First-principles data

monoclinic Ag5Pt2 (C2/m, no. 12); r²SCAN; interband ε2 (0.5 eV): 82; interband ε2 (0.75 eV): 44; interband ε2 (1 eV): 29; interband ε2 (1.25 eV): 22; interband ε2 (1.5 eV): 22; interband ε2 (2 eV): 14
AsSCl (P3m1); rVV10; formation energy: -0.5 eV/atom
tetragonal Sn6Ir4Sr (I-42m, no. 121); r²SCAN; shear modulus: 60.5 GPa; Young's modulus: 157 GPa; Poisson ratio: 0.30; density: 10.8 g/cm³; hydrostatic bulk modulus: 128 GPa; universal anisotropy index: 1.1
rhombohedral AlPt3B (R-3c, no. 167); r²SCAN; bulk modulus: 224 GPa
orthorhombic indium vanadate (Cmcm, no. 63); M05-2X; calculated band gap: 8.3 eV
Cu2GeS3 (010) on top of t-HfO2 (100); r2SCAN+rVV10; work of separation: 1.25 J/m²; shortest distance across: 1.84 Å; interface dipole: 2.65 eV
CoRu (Pmma), (001) surface, ending in Co over Ru; r²SCAN; moment within spheres of topmost atoms (Co): 1.99 μB; moment within spheres of topmost atoms (Ru): 0.31 μB
trigonal Pt3Re4 (P-3m1, no. 164); r²SCAN; volume: 15 Å³/atom
La8Ir5Cu (I-4); r²SCAN; elastic constant (C11): 103 GPa; elastic constant (C12): 41.9 GPa; elastic constant (C13): 47.9 GPa; elastic constant (C33): 108 GPa; elastic constant (C44): 13.5 GPa; elastic constant (C66): 8.3 GPa
monoclinic Zn3Sb2As4 (P2_1/c, no. 14); r2SCAN+rVV10; density: 5.38 g/cm³; energy above competing phases: -1 meV/atom
tetragonal Cr8N (P4_2/mnm, no. 136); PET-OMat-S (machine-learned potential); shear modulus (Hill average): 106.7 GPa; Young's modulus (Hill average): 273.2 GPa; elastic constant C11: 348.0 GPa; elastic constant C12: 164.0 GPa; elastic constant C13: 118.0 GPa; elastic constant C33: 371.2 GPa
B20 iron monosilicide, -4.5% (110) biaxial strain, out-of-plane dimension fixed; GGA-PBEsol; reflectance at 589 nm: 46.29 %; refractive index at 589 nm: 3.702; extinction coefficient at 589 nm: 2.337; refractive index at 193 nm: 3.025; extinction coefficient at 193 nm: 2.267
Y3Fe4GaO12 (I-42d); r2SCAN+U; electron mass (in the ab plane): 1.9 m_e; electron mass (along c): 1.6 m_e
monoclinic bismuth niobate (C2/c, no. 15); MS1; mean electron effective mass: 1.15 m_e
cubic Li4Be3P3O12I (P-43n, no. 218); r²SCAN; field gradient Vzz (Li): 0.081 ×10²¹ V/m²; field gradient's asymmetry (Li): 0.00; quadrupole coupling size (Li): 0.079 MHz; highest NQR line (Li): 0.039 MHz; field gradient Vzz (Be): -0.068 ×10²¹ V/m²; field gradient's asymmetry (Be): 0.00
cubic diamond (carbon), complex of a carbon interstitial and substitutional magnesium; HSE06 (remark: Mg_C–C_i(+2) has rearranged away from the named sites; Mg_C–C_i(+1) has rearranged away from the named sites); transition level above valence band (+2/+1): 2.31 eV; transition level below conduction band (+2/+1): 3.00 eV